Computed values

When a S substitutional on N in rhombohedral strontium cyanate (SrC2O2N2) [R3c] (18b position, fractional coordinates 0.02, 0.12, 0.64, equilibrated with the material's decomposition products) is calculated with r2SCAN with HSE06 band edges, the formation energy with the Fermi level at midgap is 3.23 eV.

When Se vacancy in Cd4TeSe3 [R3m] (site 3a at 0 0 0.56, in the growth that favours it most) is calculated with r2SCAN+rVV10 with HSE06 band edges (remark: further charges may be stable), the formation energy with the Fermi level at midgap is 1.56 eV.

We ran r2SCAN with HSE06 band edges on an I substitutional on Te in monoclinic Cu2HfTe3 [C2/m] (most favourable growth environment for this defect, position 4i, (x, y, z) = (0.42, 0, 0.64)) and found that its formation energy with the Fermi level at midgap is 1.07 eV.

When Cd on In's site in CdIn4As4Se [R3m] (site 3a at 0 0 0.6, in the growth that favours it most) is calculated with r2SCAN+rVV10 with HSE06 band edges, the formation energy with the Fermi level at midgap is 0.25 eV.

When interstitial H in ZnTa2O6 [Pbcn] (in the growth that favours it most) is calculated with r2SCAN with HSE06 band edges (remark: further charges may be stable), the formation energy with the Fermi level at midgap is -0.31 eV.

We ran r2SCAN+rVV10 with HSE06 band edges on a Li substitutional on Cd in tetragonal Mg2CdZnSe4 [I-42m] (growth conditions most conducive to defect formation) (remark: further charges may be stable) and found that its formation energy with the Fermi level at midgap is 0.31 eV.

We ran r2SCAN with HSE06 band edges on a B antisite on the As site in cubic boron monoarsenide (growth conditions most conducive to defect formation) (remark: further charges may be stable) and found that its formation energy with the Fermi level at midgap is 2.23 eV.

When a N substitutional on S in triclinic DyPSe3S [P-1] (growth conditions most conducive to defect formation) is calculated with r2SCAN+rVV10 with HSE06 band edges, the formation energy with the Fermi level at midgap is 1.56 eV.

We ran r2SCAN with HSE06 band edges on a Sn substitutional on Ta in B-ditantalum pentoxide (growth conditions most conducive to defect formation) (remark: further charges may be stable) and found that its formation energy with the Fermi level at midgap is 0.75 eV.

We ran r2SCAN with HSE06 band edges on a N substitutional on O in hexagonal AgAuIn2O4 [P-6m2] (2h site at (1/3, 2/3, 0.34), chemical potentials set by the decomposition phases) (remark: further charges may be stable) and found that its formation energy with the Fermi level at midgap is 4.63 eV.

We ran r2SCAN with HSE06 band edges on an In substitutional on Zn in wurtzite zinc monosulfide (growth conditions most conducive to defect formation) and found that its formation energy with the Fermi level at midgap is 0.24 eV.

When Cl at a substitutional site in elemental silicon (Si) (growth conditions most conducive to defect formation) is calculated with r2SCAN with HSE06 band edges, the formation energy with the Fermi level at midgap is 4.20 eV.

When N on O's site in Cs5BiMo4O16 [C2/c] (site 8f at 0.19 0.37 0.26, in the growth that favours it most) is calculated with r2SCAN with HSE06 band edges, the formation energy with the Fermi level at midgap is 2.68 eV.

When an Er substitutional on La in cubic La3Cu3Bi4 [I-43d] (growth conditions most conducive to defect formation) is calculated with r2SCAN+rVV10 with HSE06 band edges, the formation energy with the Fermi level at midgap is 0.31 eV.

We ran r2SCAN+rVV10 with HSE06 band edges on Dy on La's site in La4N2Se3 [C2/c] (site 8f at 0.16 0.42 0.57, in the growth that favours it most) (remark: further charges may be stable) and found that its formation energy with the Fermi level at midgap is 0.41 eV.

When an As substitutional on Se in orthorhombic Nb2Pd3Se8 [Pbam] (at (0.03, 0.84, 0), Wyckoff 4g, synthesis conditions most conducive to this defect) is calculated with r2SCAN with HSE06 band edges, the formation energy with the Fermi level at midgap is 1.12 eV.